Within DFT-LDA, orthorhombic MgCd$_2$Hg$_2$Se$_5$ (magnesium cadmium mercury selenide) (Imm2) is found to have a cell volume of 549.0 Å³ and a number of formula units Z of 2.

cubic MgHfPb$_2$O$_6$ (magnesium hafnium lead oxide) (F$\bar{4}$3m) was studied in AM05, where its cell volume (Z = 4) equals 569.1 Å³.

Within r2SCAN meta-GGA, trigonal LiAlO$_2$ (lithium aluminate) (P3m1) is found to have a cell volume (Z = 1) of 40.26 Å³ and a volume per atom of 10.06 Å³.

rhombohedral Mn-Pd compound MnPd (R$\bar{3}$m) was studied in SevenNet-l3i5 (machine-learned potential) (remark: not the ground state), where its cell volume (hexagonal axes) equals 79.05 Å³, its number of formula units Z equals 3 and its volume per atom equals 13.17 Å³.